Compound  Space group  Case  Theory  Remark  Surface formation energy [J/m²]
tetragonal ordered BeSn0.5Si0.5As2(2 1 3) surface  No. 82  -  r2SCAN  may be polar  0.99
rhombohedral Ca3Al2O6(10-11) surface  No. 148  -  r2SCAN  may be polar  1.52
HgCd2Te2S  Cmc21  (100) surface  r²SCAN+rVV10  -  0.35
tetragonal LiAg3(1 0 0) surface  No. 139  -  r2SCAN  -  0.91
Ta5Ru6Pt  Immm  (001) surface, 12.7 Å film  PBEsol  -  2.95
La2CuAlO6  P21/c  (100) surface  r²SCAN+U  -  1.25
monoclinic V5Mo7(1 0 0) surface  No. 12  19.4 Å thick film  HSE06  doubtful: it includes the strain energy of another functional's geometry  3.16
Po  Pm-3m  (111) surface, 11.4 Å film  SOGGA  doubtful: it includes the strain energy of another functional's geometry  0.44
orthorhombic Ba2CaWN4(0 0 1) surface  No. 70  terminated by Ba over Ca  r2SCAN  -  0.93
orthorhombic Be2PoTe(3 2 0) surface  No. 33  -  r²SCAN+rVV10  -  0.48
HgIn6Te4  P-1  (001) surface  r²SCAN+rVV10  -  0.37
AcOH  F-43m  (110) surface, 6.2 Å film  HSE06  -  0.73
rhombohedral Y8C3N(10-17) surface  No. 166  -  r2SCAN  -  1.28
orthorhombic SrMgF4(1 1 0) surface  No. 36  terminated by F over Sr  r2SCAN  -  0.77
tetragonal Cu2FeGeSe4(1 1 1) surface  No. 121  -  r2SCAN  may be polar  0.48
rhombohedral Mn3Co2(0001) surface  No. 166  -  r2SCAN  -  2.34